Q: What does DFT (LDA) give for skutterudite CeOs4P12?
A: The volume per atom is 15.1 Å³ per atom.

Task: estimate the DFT-r2SCAN result for a (211)-oriented surface of Se7TeZn8 in #216 (remark: may be polar).
Answer: surface formation energy 0.69 J m⁻²

Task: estimate the DFT-r2SCAN result for Cd2CuF9Rb3 in #12.
Answer: E above hull 12 meV/atom, crystal binding energy relative to isolated atoms 3.67 eV atom⁻¹ and mass density 4.98 g/cm3

Task: estimate the GLLB-SC result for a 2D slab of PbSeTeZn (bilayer, 180° twist, Se on top of Zn).
Answer: calculated direct gap Eg,dir 1.673 eV

Task: estimate the DFT-r2SCAN result for a-Fe0.8P0.13C0.07 (remark: a learned potential made the glass).
Answer: ρ 7.17 g/cm3

Task: estimate the r²SCAN+rVV10 result for C17H12F4O in #2.
Answer: volume per atom 9.6 Å³ per atom

Q: What does PET-OMAD-S+D3(BJ) (machine-learned potential) give for Au4Br3ClSe4 in #1?
A: The polycrystalline transverse sound velocity is 1.222 km s⁻¹ and the θD from elastic constants is 140.1 K.

Task: estimate the DFT-r2SCAN result for CaSrZn10 in #47.
Answer: intraband plasma frequency 5.70 eV, Fermi velocity vF (rms) 8.25 ×10⁵ m/s, λ × ρ0 13.3 ×10⁻¹⁶ Ω m², minimum unscreened plasma frequency 5.11 eV, ħω_p (max) 6.53 eV and figure of merit ρλ along the optimal transport axis 11.2 ×10⁻¹⁶ Ω m²

Q: What does DFT-r2SCAN give for AuCa2Ga4Ir3 in #115?
A: The energy width ΔE of the hyperbolic window is 0.00 eV and the average interband ε₂ between 800 and 2500 nm is 50.

Task: estimate the MS0 result for AgCo3NbNi in #160 (biaxial ε∥ = +0.75%, (0001) plane).
Answer: mean density of states in a window of roughly ±0.2 eV centred on EF 0.577 states/eV per atom, spin polarisation near the Fermi level -0.85 % and largest local magnetic moment (spin contribution) 1.415 μ_B

Q: What does DFT-r2SCAN give for NO2SrTa in #9?
A: The mean net atomic charge of Sr from Bader analysis is 1.60 e, the mean net atomic charge of Ta from Bader analysis is 2.81 e, the mean net atomic charge of O from Bader analysis is -1.38 e and the mean net atomic charge of N from Bader analysis is -1.65 e.

Q: What does DFT-HSE06 give for ErH6Mn2 in #216 (remark: 4f levels left out)?
A: The calculated minimum direct energy gap is 2.84 eV.

Task: estimate the r²SCAN+rVV10 result for melt-quenched amorphous Al0.57Ti0.29Hf0.14O1.715 (remark: a learned potential made the glass).
Answer: harmonic phonon specific heat at 100 K 0.181 kJ/(kg K), harmonic phonon specific heat at 150 K 0.308 kJ/(kg K), harmonic phonon specific heat at 200 K 0.416 kJ/(kg K), harmonic phonon specific heat at 250 K 0.502 kJ/(kg K), harmonic phonon specific heat at 300 K 0.569 kJ/(kg K) and harmonic phonon specific heat at 400 K 0.657 kJ/(kg K)

Q: What does DFT-r2SCAN give for a (001)-oriented surface of NaO2S in #13 (8.6-Å-thick slab)?
A: The workfunction is 4.10 eV.

Task: estimate the DFT-HSE06 result for AcF4Na in #123.
Answer: calculated bandgap 8.42 eV

Task: estimate the r²SCAN+U result for Ba2FeNbO6 in #194.
Answer: magnetic moment per atom 0.00 μB/atom

Task: estimate the DFT-PBEsol result for CoSiTi4 in #97.
Answer: (ρλ)_ab 28.90 10⁻¹⁶ Ω m², ρλ figure of merit for c-axis transport 8.389 10⁻¹⁶ Ω m², polycrystalline Poisson's ratio ν (Hill average) 0.380, aggregate compressional wave velocity VP 6.213 km s⁻¹, polycrystalline transverse sound velocity 2.736 km s⁻¹ and θD from elastic constants 375.5 K

Task: estimate the DFT-r2SCAN result for the (20-21) surface of HfRuP in P-62m.
Answer: surface formation energy 1.86 J m⁻²

Task: estimate the DFT-r2SCAN result for Co2Pt3Zn in #123.
Answer: Co 3d partial density of states at the Fermi level per eV per Co atom 0.98, Pt 5d partial density of states at the Fermi level per eV per Pt atom 0.27 and Zn 3d partial density of states at the Fermi level per eV per Zn atom 0.009

Q: What does r²SCAN with HSE06 band edges give for the point defect F_{O} in hexagonal perovskite Ba5O15Ta4 (6i site at (0.16, 0.84, 0.39)) (remark: further charges may be stable)?
A: The E_ZPL (hole capture, initial charge 0) is 4.14 eV, the E_rel (h⁺ capture at q = 0) is 0.64 eV, the avg. phonon energy (h⁺ capture at q = 0) is 81 meV, the Huang–Rhys factor S (lower bound, hole capture, q = 0) is 7.9, the classical hole capture barrier (q = 0) is 4.80 eV and the PL peak position for radiative hole capture by the 0 charge state is 3.50 eV.

Task: estimate the DFT-r2SCAN result for BTe2Ti4 in #87 (remark: metallic, and in good metals electrons carry most of the heat).
Answer: Pugh ratio (K/G) 1.56, longitudinal sound velocity vL 4.96 km s⁻¹, transverse speed of sound 2.92 km s⁻¹, Debye sound velocity vD 3.24 km s⁻¹, Debye temp. 369 K and minimum phonon thermal conductivity 0.88 W/(m·K)

Task: estimate the GW (G0W0@HSE06) result for HgCdSe2 in Cm.
Answer: calculated minimum direct energy gap 0.85 eV, renormalisation factor Z at the valence-band maximum 0.74, quasiparticle residue at the bottom of the conduction band 0.77, calculated Eg (with SOC) 0.76 eV and calculated SOC-corrected minimum direct gap 0.76 eV

Q: What does DFT-r2SCAN give for Ba4Pd3Zn in #25?
A: The interband ε2 at 0.5 eV is 41, the interband ε2 at 0.75 eV is 21, the interband ε2 at 1 eV is 15, the interband ε2 at 1.25 eV is 17, the interband ε2 at 1.5 eV is 17 and the interband ε2 at 2 eV is 10.

Task: estimate the DFT-HSE06 result for CdCu2SSeSiTe2 in #8 (under +2.4% shear between [100] and [010]).
Answer: calculated direct gap Eg,dir 1.266 eV, E_strain 0.712 meV/atom and shearing stress (τ) 0.386 GPa

Task: estimate the r²SCAN+rVV10 result for As6Ca8Sr in #148.
Answer: rate of change of the band gap with pressure -99.8 meV/GPa, calculated band gap volume deformation potential 3.82 eV, calculated derivative of the smallest direct gap with respect to ln V 2.66 eV and bulk modulus under hydrostatic loading 38.3 GPa

Q: What does r²SCANh, of the electrons alone, at long wavelengths give for SrNb2O6 in P21/c?
A: The linear birefringence is 0.149 and the index of refraction is 2.111.

Task: estimate the HSE06+BSE result for HfO6Pt2 in #162.
Answer: first bright exciton energy EX 3.016 eV and n_BSE(589 nm) 2.796

Q: What does r²SCAN+rVV10 give for Au3Bi2Sn2 in #12?
A: The intraband plasma frequency is 5.49 eV, the Fermi velocity vF (rms) is 9.00 ×10⁵ m/s, the λ × ρ0 is 15.8 ×10⁻¹⁶ Ω m², the minimum unscreened plasma frequency is 4.25 eV, the ħω_p (max) is 6.11 eV and the figure of merit ρλ along the optimal transport axis is 12.9 ×10⁻¹⁶ Ω m².

Q: What does DFT-HSE06 give for ClF3Re in #2?
A: The calculated bandgap is 2.53 eV.

Q: What does r²SCAN+U and HSE06 give for MnO6Sc2Sn in #146?
A: The 15 component of the elastic stiffness tensor in Voigt notation is 1.1 GPa.

Task: estimate the DFT-r2SCAN result for CsGaO4Ti in #8.
Answer: mean on-site force constant Φii of Cs 26 N/m, mean on-site force constant Φii of Ga 372 N/m, mean on-site force constant Φii of Ti 594 N/m and mean on-site force constant Φii of O 237 N/m

Task: estimate the DFT-r2SCAN result for B2IrTa2 in #71.
Answer: interband ε2 at 0.5 eV 55, interband ε2 at 0.75 eV 51, interband ε2 at 1 eV 40, interband ε2 at 1.25 eV 36, interband ε2 at 1.5 eV 31 and interband ε2 at 2 eV 23